First-principles data

monoclinic K3GdV2O8 [P21/m] was studied in r²SCAN, where its energy above hull equals 0.0 meV/atom, its cohesive energy equals 5.55 eV/atom and its density equals 3.86 g/cm³.